First-principles data

r²SCAN+rVV10 run on trigonal TlAlMo2O8 (thallium aluminum molybdate) (space group P-3m1) finished: conventional cell volume (Z = 1) = 192.2 Å³
MACE-MPA-0 (machine-learned potential) run on rhombohedral ordered Cd0.5Zn0.5O (space group R-3m) finished: conventional cell volume (hexagonal axes, 12 atoms) = 141.8 Å³, volume per atom = 11.82 Å³
DFT (LDA) run on hexagonal BAs (boron arsenide) (space group P6_3/mmc) finished: conventional cell volume = 69.86 Å³, number of formula units Z = 2
DFT (r2SCAN) run on tetragonal Zr4PtGa (space group I422) finished: conventional cell volume = 243.2 Å³, number of atoms in the cell = 12, volume per atom = 20.27 Å³
DFT (LDA) run on tetragonal Cs2SrMgBi2 (space group P-4m2) finished: conventional cell volume (6 atoms) = 244.3 Å³
GFN1-xTB (tight binding) run on orthorhombic InAs (indium arsenide) (space group Cmc2_1) finished: conventional cell volume (Z = 4) = 224.8 Å³, volume per atom = 28.10 Å³
DFT (r2SCAN) run on rhombohedral K4Nb3SbO12 (space group R3m) finished: conventional cell volume (hexagonal axes, Z = 3) = 766.2 Å³, volume per atom = 12.77 Å³
DFT (LDA) run on Sn2Mo2S7Se (space group P3m1) finished: conventional cell volume = 229.1 Å³, number of formula units Z = 1, volume per atom = 19.09 Å³
r²SCAN+D3(BJ) run on monoclinic C10H6Ga2F4N4 (space group C2/m) finished: conventional cell volume = 609.3 Å³, number of formula units Z = 2, volume per atom = 11.72 Å³
SG4 run on Ti2MoNi (space group Cmmm) finished: conventional cell volume = 114.4 Å³, number of atoms in the cell = 8
PET-OMat-S (machine-learned potential) run on tetragonal BaAl2SnO6 (space group P4/mmm) finished: conventional cell volume = 111.5 Å³, number of atoms in the cell = 10
DFT-PBEsol run on monoclinic HgCd3S3Te (space group Cm) finished: conventional cell volume = 430.6 Å³, number of formula units Z = 2
HISS+SOC run on orthorhombic HfTa2W3 (space group Cmm2) finished: conventional cell volume (Z = 2) = 208.6 Å³, volume per atom = 17.38 Å³
DFT-PBEsol run on cristobalite-type germanium dioxide (space group P4_12_12) finished: conventional cell volume = 178.2 Å³, number of formula units Z = 4
DFT-PBEsol run on tetragonal LaAg2GaS4 (space group I-4) finished: conventional cell volume (Z = 2) = 386.6 Å³
hybrid DFT (HSE06) run on tetragonal Ca2Ir4ZnSi3 (space group P-4m2) finished: conventional cell volume = 168.3 Å³, number of formula units Z = 1
DFT (r2SCAN) run on tetragonal CaAg4Al2 (space group I4/mmm) finished: conventional cell volume = 259.3 Å³, number of atoms in the cell = 14
DFT (r2SCAN) run on tetragonal LaCoIrGe2 (space group I-4m2) finished: conventional cell volume (10 atoms) = 179.6 Å³, volume per atom = 17.96 Å³
hybrid DFT (HSE06) run on monoclinic YAl2InN4 (space group P2/m) finished: conventional cell volume (8 atoms) = 86.35 Å³
DFT-PBEsol run on hexagonal Hf3Ir2CuAl3 (space group P-62m) finished: conventional cell volume = 148.1 Å³, number of atoms in the cell = 9
rev-vdW-DF2 run on Janus SnSSe finished: conventional cell volume (Z = 1) = 75.21 Å³
r²SCAN+rVV10 run on monoclinic MgCdSb4SiBr8 (space group Cm) finished: conventional cell volume (60 atoms) = 1960 Å³
hybrid DFT (HSE06) run on trigonal Y2S2Te (space group P-3m1) finished: conventional cell volume (Z = 1) = 131.8 Å³, volume per atom = 26.37 Å³
DFT-PBEsol run on tetragonal La5InS4 (space group I4/m) finished: conventional cell volume = 525.0 Å³, number of atoms in the cell = 20
DFT (r2SCAN) run on trigonal Pt4Au7Cd (space group P3m1) finished: conventional cell volume (12 atoms) = 201.4 Å³, volume per atom = 16.78 Å³
hybrid DFT (HSE06) run on Cs2SN2 (space group R-3m) finished: conventional cell volume (hexagonal axes) = 449.3 Å³, number of formula units Z = 3
DFT (r2SCAN) run on tetragonal RbKMn2P2 (space group P4mm) finished: conventional cell volume = 143.6 Å³, number of formula units Z = 1
DFT-PBE run on CdZnS2 (space group P3m1) finished: conventional cell volume = 184.4 Å³, number of atoms in the cell = 8
rev-vdW-DF2 run on L12 Mn3Ir finished: conventional cell volume (Z = 1) = 48.80 Å³, volume per atom = 12.20 Å³
DFT (r2SCAN) run on orthorhombic BaCaV2O7 (space group Pnma) finished: conventional cell volume = 664.4 Å³, number of atoms in the cell = 44
MACE-MPA-0 (machine-learned potential) run on chalcopyrite magnesium silicon nitride (space group I-42d) finished: conventional cell volume = 173.1 Å³, number of formula units Z = 4
DFT-PBEsol run on monoclinic HfZr2VN4 (space group Cm) finished: conventional cell volume = 174.6 Å³, number of atoms in the cell = 16